First-principles data

When Cd2ZnO3 in C2/m, monoclinic is calculated with MACE-MPA-0 (machine-learned potential), the cell volume V is 298.9 Å³ and the number of formula units Z is 4. When Zr2SeTe3 in P3m1, trigonal is calculated with r2SCAN+rVV10, the cell volume (6 atoms) is 178.9 Å³. We ran r2SCAN+rVV10 on tantalum tetrachloride (TaCl4) in C2/m, monoclinic and found that its volume of the conventional unit cell (Z = 4) is 481.0 Å³ and its volume per atom is 24.05 Å³. When Na2Au in I4/mcm, tetragonal is calculated with DFT (r2SCAN), the unit cell volume is 299.2 Å³ and the number of formula units Z is 4. When CaNb2In4 in I4/mmm is calculated with HISS, the volume of the unit cell is 308.1 Å³ and the number of formula units Z is 2. We ran revPBE on PdCo in R-3m, rhombohedral (remark: not the ground state) and found that its cell volume (hexagonal axes) is 82.21 Å³ and its number of atoms in the cell is 6. We ran DFT (r2SCAN) on AgPd3Au2Sn8 in Pm, monoclinic and found that its volume of the unit cell is 314.4 Å³ and its number of formula units Z is 1. When C11H13N5 in C2/c, monoclinic is calculated with r2SCAN+rVV10, the unit-cell volume (Z = 4) is 923.4 Å³.